First-principles data

* TiPtAl2 (P4/mmm): mBEEF unit cell volume 59.12 Å³, number of formula units Z 1
* Pt2In3 (P-3m1): r2SCAN unit cell volume (5 atoms) 100.5 Å³, volume per atom 20.11 Å³
* ScRuAl (Pnma): r2SCAN unit cell volume 202.0 Å³, number of formula units Z 4
* Cu5AgAl2 (Pbam): r2SCAN unit cell volume (16 atoms) 205.8 Å³
* TaHf2VC2 (Cm): PET-OMAD-S (machine-learned potential) unit cell volume (Z = 2) 167.8 Å³, volume per atom 13.98 Å³
* YAlO3 (Pnma): PBE unit cell volume (20 atoms) 209.2 Å³
* Rb2CN2 (C2/m): r2SCAN unit cell volume 206.5 Å³, number of atoms in the cell 10
* CaPbMgCl6 (P-31c): r²SCAN+rVV10 unit cell volume 479.9 Å³, number of formula units Z 2
* Co2PBr (R3m): PBE unit cell volume (hexagonal axes, 12 atoms) 215.1 Å³
* full-Heusler Pd2HfGa: HSE06 unit cell volume (16 atoms) 260.0 Å³
* Ho3Fe2Ga9 (C2/m): PBE unit cell volume (Z = 2) 489.7 Å³
* GaAl6Sb7 (I-4m2): r2SCAN unit cell volume 823.0 Å³, number of atoms in the cell 28
* TaAl (Pm-3m): PET-OMAD-S (machine-learned potential) unit cell volume (Z = 1) 32.78 Å³
* Ca2AuN (R3m): r2SCAN unit cell volume (hexagonal axes, Z = 3) 241.3 Å³
* ordered Ca5Ge2.25Si0.75O11 (P1): r2SCAN unit cell volume 1019 Å³, number of atoms in the cell 76
* GeBiSbTe4 (I-4m2): WC unit cell volume (Z = 2) 445.8 Å³
* LiThTl2 (Fm-3m): BEEF-vdW unit cell volume (Z = 4) 437.0 Å³
* Ba2MgIrO6 (R-3m): r2SCAN unit cell volume (hexagonal axes, 60 atoms) 823.8 Å³
* PtCu2P2 (P21/c): r²SCAN+rVV10 unit cell volume (Z = 2) 145.7 Å³
* Ag4CaP2 (R-3m): PET-OMat-S (machine-learned potential) unit cell volume (hexagonal axes, Z = 3) 400.2 Å³, volume per atom 19.06 Å³
* Cr4AlB4 (Immm): PBEsol unit cell volume (18 atoms) 157.5 Å³
* rutile-type ZrO2 (P42/mnm): MACE-MPA-0+D3(BJ) (machine-learned potential) unit cell volume 78.84 Å³, number of formula units Z 2
* Ba13Ca3 (Amm2): r2SCAN unit cell volume (32 atoms) 1988 Å³
* AgRhS2 (R-3m): r2SCAN unit cell volume (hexagonal axes) 232.0 Å³, number of atoms in the cell 12
* LiSbO2 (P21/m): rev-vdW-DF2 unit cell volume (8 atoms) 115.7 Å³
* Cs2GaVBr6 (Fm-3m): r²SCAN+U+rVV10 unit cell volume 1312 Å³, number of atoms in the cell 40
* Y4Ti4Pb3Ge (I4mm): PBEsol unit cell volume (Z = 2) 553.7 Å³, volume per atom 23.07 Å³
* ScSb5Se6Te3 (Cm): r²SCAN+D3(BJ) unit cell volume (Z = 2) 851.9 Å³, volume per atom 28.40 Å³
* ScAlO3 (P63/mmc): r2SCAN unit cell volume 104.0 Å³, number of atoms in the cell 10
* IrSnSe (P21/c): HSE06 unit cell volume 240.3 Å³, number of formula units Z 4
* Sc3InN4 (P4/mmm): RPBE unit cell volume 97.81 Å³, number of formula units Z 1
* V2Rh3 (Immm): MACE-MPA-0 (machine-learned potential) unit cell volume 138.1 Å³, number of formula units Z 2, volume per atom 13.81 Å³